[r²SCAN+D3(BJ)] TiS2 (C2/m): cell volume (Z = 6) = 339.1 Å³
[r2SCAN] half-Heusler NiSnTi: cell volume = 205.9 Å³, number of atoms in the cell = 12
[HSEsol] D022 Ni₃V (I4/mmm): cell volume (8 atoms) = 83.65 Å³
[PBEsol] O₆PbSiTi₂ (P4mm): cell volume (Z = 1) = 132.3 Å³, volume per atom = 13.23 Å³